Simulation summary

* Ti3VN3 (Cm): DFT-PBEsol enthalpy of formation -1.64 eV/atom
* monoclinic K2MgHfSe4 (P2/m, #10): r2SCAN+rVV10 average electron effective mass 0.54 m₀
* tetragonal LiHg2InSe2S2 (P-4, #81): HSE03 calculated energy band gap 1.34 eV
* tetragonal Au4Pd3 (I4/mmm, #139): SevenNet-l3i5 (machine-learned potential) Hill shear modulus 27.67 GPa, VRH Young's modulus 77.61 GPa, elastic tensor component C11 175.7 GPa, elastic tensor component C12 94.53 GPa, elastic tensor component C13 125.6 GPa, elastic tensor component C33 154.6 GPa
* orthorhombic ordered ZnTe0.8S0.2 (Imm2, #44), Te vacancy defect (v_{Te}), 4d position, fractional coordinates 0, 0.3, 0.29: r2SCAN+rVV10 with HSE06 band edges ZPL energy for hole capture by the -2 charge state 1.27 eV, dFC (hole capture, initial charge state -2) 0.30 eV, mean phonon energy Eph for capture of a hole by the -2 charge state 20 meV, lower limit of the Huang-Rhys parameter for hole capture at q = -2 15.5, crossing-point barrier for nonradiative multiphonon hole capture by the center in charge state -2 0.77 eV, photoluminescence peak energy for radiative recombination of a valence-band hole with the defect in charge state -2 0.97 eV
* cubic Fe2HfGe (Fm-3m, #225): DFT-r2SCAN one-dimensional r.m.s. amplitude of vibration of iron atoms at 298 K 0.057 angstrom, one-dimensional r.m.s. amplitude of vibration of hafnium atoms at 298 K 0.051 angstrom, one-dimensional r.m.s. amplitude of vibration of germanium atoms at 298 K 0.060 angstrom
* tetragonal Y2ScIr4Ga3 (P-4m2, #115): DFT-r2SCAN per-atom electron population of the occupied Y(4d) states 1.8, centre of gravity of the occupied Y 4d states with respect to the Fermi energy -2.77 eV, per-atom electron population of the occupied Sc(3d) states 1.8, centre of gravity of the occupied Sc 3d states with respect to the Fermi energy -2.48 eV, per-atom electron population of the occupied Ir(5d) states 8.1, centre of gravity of the occupied Ir 5d states with respect to the Fermi energy -2.58 eV
* orthorhombic BaPd5Si3 (Cmcm, #63): DFT-r2SCAN ħω_p 3.20 eV, vF,rms 4.42 ×10⁵ m/s, ρ·λ 22.5 ×10⁻¹⁶ Ω m², minimum plasma energy ħω_p 2.80 eV, max. plasma freq. 3.78 eV, ρ × λ (best axis) 17.2 ×10⁻¹⁶ Ω m²
* rhombohedral Mg2CdZn2Se5 (R3m, #160), +1% isotropic strain within the (0001) plane: DFT-r2SCAN calculated smallest direct gap 1.709 eV
* hexagonal NdPdAs (P63/mmc, #194): DFT-r2SCAN intrinsic resistivity at 300 K 89.0 uOhm cm
* tetragonal NaAcOTe (P4/nmm, #129), (001) slab: r2SCAN+rVV10 E_vac − E_VBM (semilocal DFT) 3.74 eV, surface electron affinity (semilocal DFT) 0.94 eV
* orthorhombic Cu2MgO4 (Imma, #74): DFT-r2SCAN principal EFG component Vzz at the Mg site 0.77 ×10²¹ V/m², electric field gradient asymmetry η at the magnesium nucleus 0.72, absolute value of the nuclear quadrupole coupling constant of magnesium 3.69 MHz, position of the highest-frequency peak in the magnesium NQR spectrum 1.02 MHz
* triclinic Zn(AsF6)2 (P-1, #2), mobile electrons: HSE06 with spin–orbit coupling thermopower S with 1e+18 carriers/cm³ at 600 K -547 uV/K, thermopower S with 1e+19 carriers/cm³ at 600 K -350 uV/K, thermopower S with 1e+20 carriers/cm³ at 600 K -167 uV/K, thermopower S with 1e+21 carriers/cm³ at 600 K -45 uV/K
* tetragonal Ca4PtAg3 (P4/mmm, #123): DFT-r2SCAN ħω_p 5.54 eV, vF,rms 6.71 ×10⁵ m/s, ρ·λ 12.4 ×10⁻¹⁶ Ω m², minimum plasma energy ħω_p 5.43 eV, max. plasma freq. 5.74 eV, ρ × λ (best axis) 12.2 ×10⁻¹⁶ Ω m²
* Fm-3m Pd (111)/P-3m1 Ba5Nb4O15 (0001) interface: r2SCAN+rVV10 shortest interatomic distance across the interface 2.40 angstrom, interfacial dipole 2.33 eV
* orthorhombic Fe2NiB (Pnma, #62): r2SCAN with spin–orbit coupling m_orb(Ni) for M ∥ c 0.032 μ_B, nickel orbital moment m_orb for S ∥ a 0.026 μ_B
* Al7As4Sb3 (R3): DFT-PBEsol enthalpy of formation -0.28 eV/atom
* orthorhombic Ta3W (Immm, #71), (101) slab, outermost layer W, subsurface Ta: DFT-r2SCAN workfunction 3.72 eV
* tetragonal Ti12NiAl3 (P4/mmm, #123): DFT-r2SCAN DOS at EF 1.02 per eV per atom
* triclinic ZnHPO4·H2O (P-1, #2): DFT-HSE06 calculated Eg (monolayer) 6.07 eV
* tetragonal La2PdPt3Sn4 (P-4m2, #115): DFT-r2SCAN ħω_p 4.24 eV, vF,rms 5.55 ×10⁵ m/s, ρ·λ 15.9 ×10⁻¹⁶ Ω m², minimum plasma energy ħω_p 2.71 eV, max. plasma freq. 4.83 eV, ρ × λ (best axis) 12.6 ×10⁻¹⁶ Ω m²
* rhombohedral AuGeAs (R3m, #160): DFT-r2SCAN lowest q = 0 optical phonon frequency ν_opt (minus sign if imaginary) 72.38 cm-1, direction-averaged optical dielectric constant 11.82, orientationally averaged refractive index in the long-wavelength limit 3.438
* trigonal BaCa3Mg8N8 (P-3m1, #164): DFT-r2SCAN net magnetic moment μ 0.00 Bohr magnetons per atom
* tetragonal W2FeB2 (P4/mbm, #127): DFT-r2SCAN principal EFG component Vzz at the W site -2.04 ×10²¹ V/m², electric field gradient asymmetry η at the tungsten nucleus 0.36, principal EFG component Vzz at the Fe site -1.10 ×10²¹ V/m², electric field gradient asymmetry η at the iron nucleus 0.00, principal EFG component Vzz at the B site -0.36 ×10²¹ V/m², electric field gradient asymmetry η at the boron nucleus 0.00
* MgNiRh2B (P4/mmm): r2SCAN with spin–orbit coupling spin magnetization μ₀M 0.16 T
* Ca4Ga3Ge (Pmm2): DFT-r2SCAN position of the reflectivity dip 460 nm, reflectivity at the dip 40 %
* tetragonal Ta4ON (I-4m2, #119): DFT-PBEsol (remark: without LO-TO splitting) maximum zone-center phonon frequency (no LO-TO splitting) 605 cm-1
* monoclinic CdI3 (C2, #5): DFT-r2SCAN V/N 45.5 Å3/atom
* RaNpO3 (Imma): DFT-r2SCAN V/N 17.6 Å3/atom
* monoclinic Cs4Li3AgTi2Te8 (C2, #5): DFT-r2SCAN average electron effective mass 2.04 m₀
* monoclinic Ti6GaAl5 (P2/m, #10): DFT-r2SCAN orbital-resolved DOS at EF for Ti 3d (eV⁻¹ per Ti atom) 0.92, orbital-resolved DOS at EF for Ga 4s (eV⁻¹ per Ga atom) 0.010, orbital-resolved DOS at EF for Ga 4p (eV⁻¹ per Ga atom) 0.16, orbital-resolved DOS at EF for Al 3p (eV⁻¹ per Al atom) 0.16
* tetragonal BaMgSi (P4/nmm, #129): r2SCAN with spin–orbit coupling (remark: The undoped crystal's own electrons and holes change the coefficient by 10 μV/K or more up to 10²⁰ per cm³ at 300 K, up to 10²⁰ at 600 K and up to 10²¹ at 900 K, and the second set's often at heavier doping and lower temperature too. Those values hang on the overlap, and on giving electrons and holes the same relaxation time. r2SCAN can close a real gap. HSE06 gives these bands no gap) undoped Seebeck coefficient at 300 K in the density-of-states scattering model 1 uV/K, undoped Seebeck coefficient at 600 K in the density-of-states scattering model 0 uV/K, undoped Seebeck coefficient at 900 K in the density-of-states scattering model -5 uV/K